Formula, Space group, System, Theory, Remark, Result
KCuZrSe3, Cmcm, "Cu vacancy, in the growth that favours it most", r2SCAN with HSE06 band edges, -, formation energy at the VBM for charge state 0 0.38 eV; formation energy at the VBM for charge state -1 0.38 eV
PdPt3Si4, Pm, -, r²SCAN, -, absorption cross section per unit volume of a small sphere in water from 400 to 700 nm 11 μm²/μm³; absorption cross section per unit volume of a small sphere in water from 700 to 1350 nm 8.7 μm²/μm³
Ce3Tl5, Cmcm, -, r²SCAN, -, largest on-site spin moment (sphere-integrated) 1.07 μ_B
AuBa2N, R-3m, holes in the valence band, HSE06+SOC, -, "S (300 K, doping 1e+18 cm⁻³) 598 uV/K; S (300 K, doping 1e+19 cm⁻³) 403 uV/K; S (300 K, doping 1e+20 cm⁻³) 225 uV/K; S (300 K, doping 1e+21 cm⁻³) 94 uV/K"
AlGd, -, "(110)-oriented film, film thickness ~8 Å", PBEsol+SOC, -, workfunction 3.6 eV
Al4AsN3, P3m1, -, PET-OMAD-S (machine-learned potential), -, enthalpy of formation -1.0 eV/atom
Co2CuInMnSi, R3m, -, r²SCAN, -, calculated electronic band gap 0.0 eV
Be3HgTe4, P-43m, +1.5% equibiaxial strain in (110), r²SCAN, doubtful, "relative permittivity εr (electronic contribution, averaged over directions) 8.156; long-wavelength index of refraction (isotropic average) 2.856"
CeMnRbSe3, Cmcm, -, r2SCAN+rVV10, -, E above hull 15 meV/atom; atomisation energy per atom 4.44 eV/atom; mass per unit volume 4.70 g/cm3
"film of hexagonal GaS(0001) on cubic BeSe(110), lattice match 2", -, -, r2SCAN+rVV10, -, work of interfacial separation 0.184 J/m^2; minimum atom–atom distance between film and substrate 3.55 angstrom; interfacial dipole 0.0155 eV
F5Li2NbO, Cm, "(10-1) slab, against: InP", r2SCAN+rVV10, -, surface semilocal ionization energy 9.40 eV; surface χ (semilocal DFT) 4.63 eV
Ac2Rb3S6Sc, C2/m, -, r2SCAN+rVV10, -, E above hull 42 meV/atom; atomisation energy per atom 4.83 eV/atom; mass per unit volume 4.42 g/cm3; DFT+SOC formation energy -2.088 eV/atom
Ca3PdPt8, R-3m, -, r²SCAN, -, imaginary part of the dielectric constant due to interband transitions at 3 eV 10; imaginary part of the dielectric constant due to interband transitions at 5 eV 5.5
N3NbTiW, P-6, "neutral vacant N site, 36-atom supercell, referenced to the pure elements", r2SCAN+SOC, doubtful: it includes the strain energy of another functional's geometry, formation enthalpy 4.5 eV
thortveitite-type manganese pyrovanadate, -, "migration of the Mn vacancy, ion charge: 2, path: the easiest", HSE06 on a learned potential's paths, -, migration energy 0.86 eV
Ir2LaPSn, P4/nmm, -, r²SCAN, -, lightness (L*) 75; a* -4; b* 5; chroma C* 7